formula & symmetry & method & refractive index at long wavelengths & electronic permittivity & refractive index at 589 nm & birefringence at long wavelengths & birefringence at 589 nm & Abbe number & experimental value \\
\hline
Li$_2$GeO$_3$ & Cmc2$_1$ & r²SCAN shifted to the HSE06 gap & 1.67 & 2.80 & 1.69 & 0.028 & 0.029 & 51 & refractive index = 1.7 (at 589 nm) \\
TlBiZn$_2$Cl$_8$ & R$\bar{3}$ & r²SCAN shifted to the HSE06 gap + spin-orbit coupling & 2.00 & 4.00 & 2.08 & 0.011 & 0.014 & 16 & - \\